Simulation summary

## CCoSi2WY2 [Cm]
r²SCAN results
energy above hull: 75 meV/atom
cohesive energy: 6.00 eV/atom
states at Fermi level: 0.59 per eV per atom
unenhanced Sommerfeld coefficient: 9.73 mJ/(mol K²)
density: 7.02 g/cm³
formation energy with spin-orbit coupling: -0.578 eV/atom

## Ge5Ir3Sm2 [Ibam]
r²SCAN results
remark: 4f levels left out
energy above hull: 0.0 meV/atom
states at Fermi level: 0.34 per eV per atom
unenhanced Sommerfeld coefficient: 8.1 mJ/(mol K²)
density: 11.3 g/cm³
formation energy with spin-orbit coupling: -0.807 eV/atom

## Al3La2SnZn4 [P-4m2]
r²SCAN results
energy above hull: 34 meV/atom
cohesive energy: 3.25 eV/atom
states at Fermi level: 0.29 per eV per atom
unenhanced Sommerfeld coefficient: 6.7 mJ/(mol K²)
density: 5.93 g/cm³
formation energy with spin-orbit coupling: -0.470 eV/atom

## Ga2Ge3La3 [I4cm]
r²SCAN results
energy above hull: 26 meV/atom
cohesive energy: 4.49 eV/atom
states at Fermi level: 0.48 per eV per atom
unenhanced Sommerfeld coefficient: 8.96 mJ/(mol K²)
density: 6.54 g/cm³

## CoGeV2 [P21/m]
r²SCAN results
energy above hull: 58 meV/atom
cohesive energy: 4.77 eV/atom
states at Fermi level: 0.68 per eV per atom
unenhanced Sommerfeld coefficient: 6.40 mJ/(mol K²)
density: 7.63 g/cm³

## CoGa4Y [Pmma]
r²SCAN results
energy above hull: 34 meV/atom
cohesive energy: 3.83 eV/atom
states at Fermi level: 0.26 per eV per atom
unenhanced Sommerfeld coefficient: 3.66 mJ/(mol K²)
density: 7.13 g/cm³

## CuTh2 [I4/mcm]
r²SCAN results
energy above hull: 11 meV/atom
cohesive energy: 5.34 eV/atom
states at Fermi level: 1.10 per eV per atom
unenhanced Sommerfeld coefficient: 7.80 mJ/(mol K²)
density: 11.47 g/cm³
formation energy with spin-orbit coupling: -0.092 eV/atom

## MgAg2In2 [P-3m1]
r²SCAN results
energy above hull: 1 meV/atom
cohesive energy: 2.58 eV/atom
states at Fermi level: 0.20 per eV per atom
unenhanced Sommerfeld coefficient: 2.30 mJ/(mol K²)
density: 7.33 g/cm³

## MoPt9Zn2 [P4/mmm]
r²SCAN results
energy above hull: 0.0 meV/atom
cohesive energy: 5.35 eV/atom
states at Fermi level: 0.69 per eV per atom
unenhanced Sommerfeld coefficient: 19.6 mJ/(mol K²)
density: 18.39 g/cm³
formation energy with spin-orbit coupling: -0.350 eV/atom

## Al5Ti3 [P4/mmm]
r²SCAN results
energy above hull: 31 meV/atom
cohesive energy: 4.43 eV/atom
states at Fermi level: 0.61 per eV per atom
unenhanced Sommerfeld coefficient: 11.52 mJ/(mol K²)
density: 3.65 g/cm³

## CaIrPtSi2 [P4/nmm]
r²SCAN results
energy above hull: 0.0 meV/atom
cohesive energy: 5.88 eV/atom
states at Fermi level: 0.37 per eV per atom
unenhanced Sommerfeld coefficient: 4.40 mJ/(mol K²)
density: 9.46 g/cm³
formation energy with spin-orbit coupling: -1.018 eV/atom

## CuMn4PaS8 [R3m]
r²SCAN results
energy above hull: 37 meV/atom
cohesive energy: 4.45 eV/atom
states at Fermi level: 0.36 per eV per atom
unenhanced Sommerfeld coefficient: 12.0 mJ/(mol K²)
density: 4.60 g/cm³
formation energy with spin-orbit coupling: -1.113 eV/atom

## AgBr4CsRb [Cmcm]
r²SCAN+rVV10 results
energy above hull: 35 meV/atom
cohesive energy: 2.85 eV/atom
states at Fermi level: 0.40 per eV per atom
unenhanced Sommerfeld coefficient: 6.65 mJ/(mol K²)
density: 4.37 g/cm³

## kravtsovite (Ag2PdS)
r²SCAN results
energy above hull: 38 meV/atom
cohesive energy: 3.39 eV/atom
states at Fermi level: 0.10 per eV per atom
unenhanced Sommerfeld coefficient: 0.96 mJ/(mol K²)
density: 8.46 g/cm³

## Ag2AuY3 [P4/mmm]
r²SCAN results
energy above hull: 9 meV/atom
cohesive energy: 4.11 eV/atom
states at Fermi level: 0.53 per eV per atom
unenhanced Sommerfeld coefficient: 7.56 mJ/(mol K²)
density: 7.99 g/cm³
formation energy with spin-orbit coupling: -0.537 eV/atom

## Pr3Tl [Pm-3m]
r²SCAN results
energy above hull: 7 meV/atom
states at Fermi level: 1.01 per eV per atom
unenhanced Sommerfeld coefficient: 9.56 mJ/(mol K²)
density: 8.19 g/cm³
net moment without 4f moments: 1.11 μB per formula unit
formation energy with spin-orbit coupling: -0.308 eV/atom